{"formula": "tetragonal ZnGeAs2(110) on top of zinc-blende BeTe(110)", "xc": "r2SCAN+rVV10 with dielectric-dependent hybrid r2SCAN band edges", "remark": "not checked against measurements", "valence-band edge of the film above that of the substrate [eV]": 0.52, "conduction-band edge of the film above that of the substrate [eV]": -1.23}
{"formula": "F-43m GaAs(110) on I-42d CuInSe2(110)", "xc": "r2SCAN+rVV10", "valence-band edge of the film above that of the substrate [eV]": -0.13}
{"formula": "tetragonal HfO2(001) on top of rhombohedral GaF3(01-12)", "xc": "r2SCAN+rVV10 with HSE06 band edges", "valence-band edge of the film above that of the substrate [eV]": 2.18, "conduction-band edge of the film above that of the substrate [eV]": 0.72}
{"formula": "cubic GaAs(110) on top of monoclinic In6S7(100)", "xc": "r2SCAN+rVV10 with HSE06 band edges", "valence-band edge of the film above that of the substrate [eV]": -0.260, "conduction-band edge of the film above that of the substrate [eV]": 0.341}